First-principles data

## antimony trisulfide (#11)
DFT (r2SCAN) results
unit cell volume (10 atoms): 262.2 Å³
volume per atom: 26.22 Å³

## BaSrGe2O6 (#123)
DFT (r2SCAN) results
unit-cell volume: 115.0 Å³
number of atoms in the cell: 10